compound, space group, theory, result
Sc2BO, "Cmcm, No. 63", r²SCAN, unit cell volume 193.6 Å³; number of atoms in the cell 16; volume per atom 12.10 Å³
Ag2PdF6, "P42/mnm, No. 136", r²SCAN, unit cell volume 269.5 Å³; number of atoms in the cell 18